DFT results

compound	space group	method	result
S2 W1	P-6m2, no. 187	rev-vdW-DF2	cell volume V (3 atoms) 59.06 Å³
LaMg5Sb4	P-3m1	r2SCAN+rVV10	cell volume V (Z = 1) 274.2 Å³